Simulation summary

When Th2Ni4ZnSi3 (P-4m2) is calculated with r2SCAN, the unit cell volume (Z = 1) is 158.2 Å³ and the volume per atom is 15.82 Å³.

When Co$_{3}$Ni (Pmmn) is calculated with r2SCAN+rVV10, the conventional cell volume is 83.94 Å³, the number of atoms in the cell is 8 and the volume per atom is 10.49 Å³.

When CaCO$_{3}$ (R32) is calculated with CHGNet 0.3.0 (machine-learned potential), the cell volume V (hexagonal axes) is 193.0 Å³ and the number of formula units Z is 3.

We ran r2SCAN on Sr$_{2}$IrZn$_{6}$ (P$\bar{3}$m1) and found that its unit cell volume (9 atoms) is 175.1 Å³ and its volume per atom is 19.46 Å³.